DFT results

crystal & space group & theory & result \\
\hline
Hf3Zr3TcSb2 & P-62m & r²SCAN & volume of the conventional unit cell 193.5 Å³; number of formula units Z 1 \\
RbMn2I5 & No. 5 & r²SCAN & volume of the unit cell 703.7 Å³; number of atoms in the cell 16; volume per atom 43.98 Å³ \\
TaWCN & P3m1 & LDA & volume of the conventional unit cell 125.0 Å³; number of atoms in the cell 12 \\
Cr2Co & No. 227 & r²SCAN & volume of the unit cell 269.1 Å³; number of formula units Z 8 \\
HfZr2CTe & No. 63 & r²SCAN & unit cell volume (20 atoms) 373.6 Å³ \\
NbTi3O8 & C222 & PBE & unit cell volume 290.6 Å³; number of atoms in the cell 24; volume per atom 12.11 Å³ \\
MoN & No. 194 & optB86b-vdW & unit-cell volume (Z = 4) 80.01 Å³; volume per atom 10.00 Å³ \\
Hg2SSe & No. 115 & PET-MAD-S 1.6 (machine-learned potential) & conventional cell volume 111.8 Å³; number of formula units Z 1 \\
SrAuGe3 & I4mm & HSE06 & volume of the conventional unit cell (Z = 2) 216.8 Å³; volume per atom 21.68 Å³ \\
Mg5CdS6 & No. 12 & HSE06 & volume of the conventional unit cell 432.7 Å³; number of atoms in the cell 24; volume per atom 18.03 Å³ \\
Sr2MoWO6 & No. 2 & r²SCAN & conventional cell volume 126.0 Å³; number of formula units Z 1; volume per atom 12.60 Å³ \\
Cr2Se3 & No. 148 & MACE-MPA-0 (machine-learned potential) & volume of the conventional unit cell (hexagonal axes, 30 atoms) 625.5 Å³ \\
HfTiO4 & No. 115 & PET-OMat-S (machine-learned potential) & unit cell volume (6 atoms) 64.28 Å³ \\
Pd(IO3)2 & No. 61 & optB88-vdW & cell volume V (36 atoms) 530.6 Å³; volume per atom 14.74 Å³ \\
Pb2Cr3As2O2 & I-4m2 & HSE06 & cell volume V 313.9 Å³; number of formula units Z 2 \\
Tl2Ga2AlAs5 & No. 119 & LDA & unit-cell volume (Z = 2) 499.3 Å³ \\
GaIn2N3 & Cc & MACE-MPA-0+D3(BJ) (machine-learned potential) & volume of the conventional unit cell (24 atoms) 340.4 Å³ \\
CaZn(CO3)2 & No. 81 & PBE0 & conventional cell volume 164.7 Å³; number of atoms in the cell 10; volume per atom 16.47 Å³ \\
Mg3Hg2Se5 & No. 119 & r2SCAN+rVV10 & volume of the conventional unit cell 543.8 Å³; number of atoms in the cell 20 \\
NaFeS3 & R-3 & vdW-DF3-opt1 & unit-cell volume (hexagonal axes) 554.4 Å³; number of atoms in the cell 30 \\
MgLaScIn & F-43m & PET-OMAD-S (machine-learned potential) & unit cell volume (Z = 4) 410.1 Å³; volume per atom 25.63 Å³ \\
Pb3O4 & P42/mbc & HSE06 & unit cell volume (28 atoms) 528.6 Å³ \\
Sn & No. 221 & PBE+D3(BJ) & volume of the unit cell 28.17 Å³; number of atoms in the cell 1 \\
Rb2HgO2 & No. 139 & r2SCAN+rVV10 & cell volume V 236.3 Å³; number of atoms in the cell 10; volume per atom 23.63 Å³ \\
Ga2NP & Pmn21 & PET-OMAD-S (machine-learned potential) & unit cell volume (8 atoms) 121.9 Å³ \\
In3GaAsSb3 & Cm & N12 & cell volume 505.5 Å³; number of formula units Z 2 \\
FeRh3 & I4/mmm & r²SCAN & volume of the conventional unit cell 216.0 Å³; number of formula units Z 4 \\
YTiCu2Pd4 & Pmm2 & HSE12s & unit cell volume 125.5 Å³; number of atoms in the cell 8; volume per atom 15.68 Å³ \\
Rb2WS4 & No. 62 & r2SCAN+rVV10 & cell volume 833.6 Å³; number of atoms in the cell 28 \\
SnZr3O4F6 & No. 225 & PBEsol & unit cell volume 1285 Å³; number of formula units Z 8 \\
GdMg4CuAg4 & No. 83 & r²SCAN & cell volume (10 atoms) 188.6 Å³ \\
RbK2YI6 & No. 148 & PET-OMat-S (machine-learned potential) & volume of the unit cell (hexagonal axes, 30 atoms) 1548 Å³; volume per atom 51.60 Å³ \\